Calculated properties

r2SCAN+rVV10 run on monoclinic PtSeS (space group C2/m) finished: heat capacity at constant volume (50 K) = 15.6 J/(mol K), heat capacity at constant volume (100 K) = 38.7 J/(mol K), heat capacity at constant volume (200 K) = 60.9 J/(mol K), heat capacity at constant volume (298 K) = 68.1 J/(mol K), heat capacity at constant volume (600 K) = 72.9 J/(mol K), heat capacity at constant volume (1000 K) = 74.1 J/(mol K)